According to HISS+SOC, cubic ordered Ba$_{0.5}$Ca$_{0.5}$Ta$_{0.5}$Nb$_{0.5}$O$_{3}$ (F$\bar{4}$3m) (lattice fixed to that of BaSrTaNbO$_{6}$) has an electronic DOS in a window of about ±0.2 eV centered on the Fermi energy of 0.240 states/eV per atom.

According to r²SCAN+SOC, tetragonal La1 Sc2 Si3 (P4/mmm) (lattice fixed to that of LaSc$_{2}$Al$_{3}$) has an electronic DOS in a window of about ±0.2 eV centered on the Fermi energy of 0.816 states/eV per atom.

According to r²SCAN+rVV10, B2 CoGa (Pm$\bar{3}$m) has an electronic DOS in a window of about ±0.2 eV centered on the Fermi energy of 0.609 states/eV per atom and an avg. Fermi velocity v$_{F}$ of 2.533 10⁵ m/s.

According to HSE06, the (100) surface of tetragonal Ni2 Pu2 Sn1 (P4/mbm) (7.0 Å thick film) (remark: not the ground state) has an electronic DOS in a window of about ±0.2 eV centered on the Fermi energy of 0.426 states/eV per atom, a spin polarisation of the electronic states near the Fermi level of 45.46 % and a largest atomic spin magnetic moment of 4.883 μ_B.